Computed values

rhombohedral Li3Cr3SiO8 [#166] was studied in r2SCAN+U, where its cell volume V (hexagonal axes) equals 408.6 Å³ and its number of formula units Z equals 3.

cubic MoZn3 [#221] was studied in SevenNet-l3i5 (machine-learned potential), where its cell volume V equals 58.92 Å³ and its number of formula units Z equals 1.

tetragonal CsLuScThTe2 [#99] was studied in r2SCAN, where its cell volume V (6 atoms) equals 189.2 Å³ and its volume per atom equals 31.53 Å³.

hexagonal Sc2PN [#194] was studied in r2SCAN, where its cell volume V equals 118.8 Å³, its number of atoms in the cell equals 8 and its volume per atom equals 14.85 Å³.

monoclinic Ta5V16S40 [#6] was studied in r2SCAN, where its cell volume V equals 1160 Å³ and its number of atoms in the cell equals 61.

Nb2O5 [C2/m] was studied in LDA (remark: doubtful: it relaxed to a cell whose proportions differ from the given one's by over 8%), where its cell volume V equals 224.1 Å³ and its number of atoms in the cell equals 14.

Within MACE-MPA-0 (machine-learned potential), HfTiMnRh [P4mm] is found to have a cell volume V (Z = 1) of 60.67 Å³.

trigonal HfTe2 [#164] was studied in PBE+D3(BJ), where its cell volume V (Z = 1) equals 85.62 Å³.